First-principles data

β-moly disilicide (P6_222) (+3% strain along the [0001] axis, no transverse cell relaxation) was studied in PBEsol (remark: doubtful: the gap is so narrow that the bands may be crossed or inverted), where its calculated bandgap equals 0.11 eV.
A 2D slab of SnNi2Te2 (180°-twisted bilayer, Te-on-Te stacking) was studied in r2SCAN+rVV10, where its calculated bandgap equals 0.00 eV.